DFT results

With PET-MAD-S 1.6 (machine-learned potential), we obtain for PbTa5C3Ge3 (P3m1) a volume of 18 Å3/atom.
With r2SCAN+rVV10, we obtain for trigonal ordered CsDySe1.5S0.5 (#156) a volume of 31 Å3/atom.